compound & space group & system & method & result \\
\hline
HfAu₃Al & Pm3̄m & - & DFT (r2SCAN) & energy above the convex hull 61 meV per atom; cohesive energy 4.51 eV per atom; DOS at E_F 0.45 per eV per atom; Sommerfeld parameter γ from the bare DOS at E_F 5.30 mJ/(mol K²); ρ 14.78 g/cm3; heat of formation with spin-orbit effects included -0.490 eV per atom \\
CoCl3F4 & P-1 & - & r2SCAN+U+rVV10 & energy above the convex hull 63 meV per atom; DOS at E_F 0.19 per eV per atom; Sommerfeld parameter γ from the bare DOS at E_F 3.60 mJ/(mol K²); ρ 2.76 g/cm3 \\
spinel zinc indate (ZnIn2O4) & - & element: Zn & r2SCAN, harmonic & upper-to-lower edge frequency ratio of the lowest phonon band gap (r2SCAN, 1 if no gap) 1.1; ZPVE (r²SCAN) 59.6 meV per atom; r2SCAN phonon entropy S_ph(298 K) 146.3 J/(mol K); centroid of the Zn-projected phonon DOS calculated with r2SCAN 168 cm^-1; mean force constant of Zn (r2SCAN) 125 N/m; r2SCAN rms vibrational amplitude of Zn per Cartesian direction at 0 K 0.0417 Å \\
monoclinic Pt₃Si & - & - & DFT (r2SCAN) & vibrational entropy at 50 K 20.4 J/(mol K); vibrational entropy at 100 K 56.4 J/(mol K); vibrational entropy at 200 K 110.4 J/(mol K); vibrational entropy at 298 K 146.4 J/(mol K); vibrational entropy at 600 K 214.0 J/(mol K); vibrational entropy at 1000 K 264.4 J/(mol K) \\
Y6Ag5Ge & Cmmm & - & DFT (r2SCAN) & energy above the convex hull 36 meV per atom; cohesive energy 4.00 eV per atom; DOS at E_F 0.60 per eV per atom; Sommerfeld parameter γ from the bare DOS at E_F 17.0 mJ/(mol K²); ρ 6.71 g/cm3 \\
BaSb & P6̄2m & - & r2SCAN+rVV10 & vibrational entropy at 50 K 20.0 J/(mol K); vibrational entropy at 100 K 46.2 J/(mol K); vibrational entropy at 200 K 78.2 J/(mol K); vibrational entropy at 298 K 97.8 J/(mol K); vibrational entropy at 600 K 132.2 J/(mol K); vibrational entropy at 1000 K 157.8 J/(mol K) \\
Ag₂MgSiS₄ & Pc & - & r2SCAN+rVV10, harmonic, at constant volume & C_v (r2SCAN, harmonic, T = 298 K) 175.2 J/(mol K) \\
Al(IO₃)₃ (aluminium iodate) & P6₃ & - & DFT (r2SCAN) & heat capacity at 50 K and constant volume 48 J/(mol K); heat capacity at 100 K and constant volume 110 J/(mol K); heat capacity at 200 K and constant volume 192 J/(mol K); heat capacity at 298 K and constant volume 240 J/(mol K); heat capacity at 600 K and constant volume 296 J/(mol K); heat capacity at 1000 K and constant volume 313 J/(mol K) \\